cubic rhenium(VI) oxide (Pm-3m), ε<sub>biax</sub> = -1% in the (111) plane by GGA-PBEsol (remark: doubtful) → ρ(300 K) 4.8 uOhm cm; vs experiment: unstrained ReO3 (Pm-3m): resistivity 10 μΩ cm (300 K)
L12 InAg<sub>3</sub>, ε<sub>biax</sub> = -1% in the (001) plane by GGA-PBEsol (remark: doubtful: the k-mesh, or the interpolation on it, may be too coarse) → ρ(300 K) 5.2 uOhm cm